## PdTiV2 (space group #131)
DFT-r2SCAN results
bulk modulus: 146 GPa

## Ba4GeP (space group #123)
DFT-r2SCAN results
percent change of axes for 1 percent of volume (a): 0.33
percent change of axes for 1 percent of volume (c): 0.34

## Se4Ti11 (space group #12)
DFT-r2SCAN results
highest phonon frequency: 327 cm-1
mean phonon frequency: 204 cm-1
Debye temperature of the mean phonon frequency: 392 K
widest phonon gap: 8 cm-1
zero point energy: 38.0 meV/atom
isochoric specific heat at 298 K: 0.407 J/(g K)

## YPt (space group Cmcm)
DFT-r2SCAN results
absorption of a small sphere in water (400 to 700 nm): 16 μm²/μm³
absorption of a small sphere in water (700 to 1350 nm): 8.2 μm²/μm³